Simulation summary

## Ta4C (I41/amd)
PET-OMAD-S (machine-learned potential) results
softest optical mode frequency at q = 0 (negative if unstable): 49.77 cm⁻¹

## RbBa2BiO5 (Immm), at 300 K
r2SCAN results
lattice thermal conductivity along the a axis: 2.2 W/mK
κL,b: 1.6 W/mK
phonon thermal conductivity parallel to c: 1.6 W/mK

## trirutile Bi2MgO6(101) covered by rhombohedral PdCoO2(0001)
r2SCAN+rVV10 results
remark: this method failed a lab check: work of separation
work per unit area to separate the interface into two free surfaces: 3.60 J/m^2

## C15H11BrF3NO2S (P21)
r2SCAN+rVV10 results
C–Br nearest-neighbor distance: 1.87 Å